{"formula": "monoclinic Co2PdNb4Se12", "sg": "C2/m, No. 12", "xc": "r²SCAN+rVV10", "states at the Fermi level per eV per atom of its element (Co 3d)": 0.078, "states at the Fermi level per eV per atom of its element (Pd 4d)": 0.14, "states at the Fermi level per eV per atom of its element (Nb 4d)": 0.21, "states at the Fermi level per eV per atom of its element (Se 4p)": 0.063}
{"formula": "tetragonal TaV2W2Si10", "sg": "I4/mmm, No. 139", "xc": "DFT (r2SCAN)", "states at the Fermi level per eV per atom of its element (Ta 5d)": 0.44, "states at the Fermi level per eV per atom of its element (V 3d)": 0.82, "states at the Fermi level per eV per atom of its element (W 5d)": 0.40, "states at the Fermi level per eV per atom of its element (Si 3p)": 0.062}
{"formula": "orthorhombic BaCaSi2", "sg": "Amm2, No. 38", "xc": "DFT (r2SCAN)", "states at the Fermi level per eV per atom of its element (Ba 5d)": 0.47, "states at the Fermi level per eV per atom of its element (Ca 3d)": 0.25, "states at the Fermi level per eV per atom of its element (Si 3p)": 0.16}
{"formula": "monoclinic La6GeP2S3", "sg": "C2/m, No. 12", "xc": "r²SCAN+rVV10", "states at the Fermi level per eV per atom of its element (La 5d)": 0.46, "states at the Fermi level per eV per atom of its element (La 4f)": 0.071, "states at the Fermi level per eV per atom of its element (Ge 4s)": 0.001, "states at the Fermi level per eV per atom of its element (Ge 4p)": 0.18, "states at the Fermi level per eV per atom of its element (P 3p)": 0.061, "states at the Fermi level per eV per atom of its element (S 3p)": 0.049}